Calculated properties

r2SCAN+rVV10 gives Ba3Sc2Bi4 (space group C2/m) an elastic stiffness constant C46 of 1.4 GPa.
r2SCAN predicts that Sm3Rh2 (space group R-3) has an elastic stiffness constant C11 of 101 GPa, an elastic stiffness constant C12 of 59.1 GPa, an elastic stiffness constant C13 of 58.6 GPa, an elastic stiffness constant C33 of 88.4 GPa, an elastic stiffness constant C44 of 20.1 GPa and an elastic stiffness constant C14 of -2.7 GPa.
r2SCAN gives Ti2Ni2Cu3 (space group C2/m) an elastic stiffness constant C44 of 106 GPa, an elastic stiffness constant C55 of 64.8 GPa, an elastic stiffness constant C66 of 108 GPa, an elastic stiffness constant C15 of -18.4 GPa, an elastic stiffness constant C25 of 8.9 GPa and an elastic stiffness constant C35 of 1.5 GPa.
r2SCAN+rVV10 predicts that La2SnTe5 (space group Pbam) has an elastic stiffness constant C11 of 82.1 GPa, an elastic stiffness constant C12 of 35.1 GPa, an elastic stiffness constant C13 of 48.2 GPa, an elastic stiffness constant C22 of 78.9 GPa, an elastic stiffness constant C23 of 42.3 GPa and an elastic stiffness constant C33 of 92.8 GPa.
r2SCAN+U+rVV10 predicts that Mn3F8·12H2O (space group P-1) has an elastic stiffness constant C11 of 40.6 GPa, an elastic stiffness constant C12 of 17.9 GPa, an elastic stiffness constant C13 of 28.3 GPa, an elastic stiffness constant C22 of 40.5 GPa, an elastic stiffness constant C23 of 29.7 GPa and an elastic stiffness constant C33 of 57.7 GPa.
r2SCAN gives Mg3CdS4 (space group P-43m) an elastic stiffness constant C11 of 74.4 GPa, an elastic stiffness constant C12 of 52.5 GPa and an elastic stiffness constant C44 of 30.0 GPa.
r2SCAN predicts that Be2Si2As3P (space group C2) has an elastic stiffness constant C11 of 177 GPa, an elastic stiffness constant C12 of 53.7 GPa, an elastic stiffness constant C13 of 34.9 GPa, an elastic stiffness constant C22 of 153 GPa, an elastic stiffness constant C23 of 54.2 GPa and an elastic stiffness constant C33 of 174 GPa.
r2SCAN+rVV10 gives C6H8MnN8O4 (space group Pnnm) (remark: elastically unstable) an elastic stiffness constant C44 of -2.2 GPa, an elastic stiffness constant C55 of 0.0 GPa and an elastic stiffness constant C66 of 3.6 GPa.
r2SCAN predicts that Y2Mg2Pd3 (space group C2/m) has an elastic stiffness constant C44 of 38.5 GPa, an elastic stiffness constant C55 of 29.7 GPa, an elastic stiffness constant C66 of 35.5 GPa, an elastic stiffness constant C15 of -11.1 GPa, an elastic stiffness constant C25 of 5.6 GPa and an elastic stiffness constant C35 of 4.9 GPa.
r2SCAN gives MgTiSiO5 (space group P1) an elastic stiffness constant C45 of 6.0 GPa, an elastic stiffness constant C46 of 7.2 GPa and an elastic stiffness constant C56 of 15.4 GPa.
r2SCAN+U predicts that PbCoHBP2O9 (space group P-1) has an elastic stiffness constant C11 of 106 GPa, an elastic stiffness constant C12 of 44.6 GPa, an elastic stiffness constant C13 of 42.7 GPa, an elastic stiffness constant C22 of 106 GPa, an elastic stiffness constant C23 of 58.1 GPa and an elastic stiffness constant C33 of 133 GPa.
r2SCAN predicts that tongbaite (Cr3C2) has an elastic stiffness constant C11 of 343 GPa, an elastic stiffness constant C12 of 144 GPa, an elastic stiffness constant C13 of 145 GPa, an elastic stiffness constant C22 of 554 GPa, an elastic stiffness constant C23 of 120 GPa and an elastic stiffness constant C33 of 411 GPa.
r2SCAN+rVV10 predicts that C14H18 (space group P2_1/c) has an elastic stiffness constant C46 of 5.3 GPa.
r2SCAN predicts that SrGa4O7 (space group C2/c) has an elastic stiffness constant C11 of 159 GPa, an elastic stiffness constant C12 of 70.9 GPa, an elastic stiffness constant C13 of 72.1 GPa, an elastic stiffness constant C22 of 161 GPa, an elastic stiffness constant C23 of 63.7 GPa and an elastic stiffness constant C33 of 186 GPa.
r2SCAN+rVV10 gives Tb(NO3)3 (space group P2_1/c) an elastic stiffness constant C11 of 50.4 GPa, an elastic stiffness constant C12 of 19.0 GPa, an elastic stiffness constant C13 of 13.9 GPa, an elastic stiffness constant C22 of 95.8 GPa, an elastic stiffness constant C23 of 7.1 GPa and an elastic stiffness constant C33 of 47.4 GPa.
r2SCAN gives ScHfBi (space group I4/mmm) an elastic stiffness constant C11 of 114 GPa, an elastic stiffness constant C12 of 70.8 GPa, an elastic stiffness constant C13 of 60.7 GPa, an elastic stiffness constant C33 of 153 GPa, an elastic stiffness constant C44 of 35.3 GPa and an elastic stiffness constant C66 of 62.4 GPa.